{"compound": "CoSn-type RhPb", "method": "PBE0", "unit cell volume [Å³]": 124.0, "number of atoms in the cell": 6}
{"compound": "GaAl2PAs2", "space_group": "Cm", "method": "GGA-PBE", "unit cell volume [Å³]": 273.4, "number of atoms in the cell": 12}
{"compound": "LuCuAsO", "space_group": "P4/nmm", "method": "r²SCAN+rVV10", "unit cell volume (8 atoms) [Å³]": 124.0}
{"compound": "zinc-blende Sn0.5Ge0.5", "method": "PET-OMAD-S (machine-learned potential)", "unit cell volume [Å³]": 228.1, "number of atoms in the cell": 8}
{"compound": "ZnVAsO6", "space_group": "Cm", "method": "PET-OMat-S (machine-learned potential)", "unit cell volume [Å³]": 236.6, "number of atoms in the cell": 18}
{"compound": "Ti2ZrNbGe2Si6", "space_group": "C222", "method": "PET-MAD-S 1.6 (machine-learned potential)", "unit cell volume (Z = 2) [Å³]": 364.8}
{"compound": "LiAcPt2Ge2", "space_group": "P-3m1", "method": "r²SCAN", "unit cell volume [Å³]": 118.6, "number of atoms in the cell": 6}
{"compound": "TaNF2", "space_group": "P-6m2", "method": "r²SCAN+rVV10", "unit cell volume (12 atoms) [Å³]": 204.1}
{"compound": "cubic boron nitride", "method": "GFN1-xTB (tight binding)", "unit cell volume (Z = 4) [Å³]": 47.12, "volume per atom [Å³]": 5.890}
{"compound": "TaW2B4", "space_group": "Immm", "method": "GGA-PBEsol", "unit cell volume (14 atoms) [Å³]": 136.1, "volume per atom [Å³]": 9.720}
{"compound": "germanium nitride", "space_group": "I-43d", "method": "PET-MAD-S 1.6+D3(BJ) (machine-learned potential)", "unit cell volume (28 atoms) [Å³]": 312.0}
{"compound": "alpha-quartz GeO2", "space_group": "P3221", "method": "rigid-ion Morse (force field)", "unit cell volume (9 atoms) [Å³]": 149.6}
{"compound": "TaP", "space_group": "I41md", "method": "GGA-PBEsol", "unit cell volume [Å³]": 123.7, "number of atoms in the cell": 8}
{"compound": "Pt5ZnAl2", "space_group": "Cmmm", "method": "GGA-PBEsol", "unit cell volume (16 atoms) [Å³]": 229.1, "volume per atom [Å³]": 14.32}
{"compound": "α-gallium germanium telluride", "method": "r²SCAN+D4", "unit cell volume (hexagonal axes) [Å³]": 501.1, "number of atoms in the cell": 18}
{"compound": "GaSiO3", "space_group": "P-31m", "method": "r²SCAN0", "unit cell volume [Å³]": 112.2, "number of formula units Z": 2}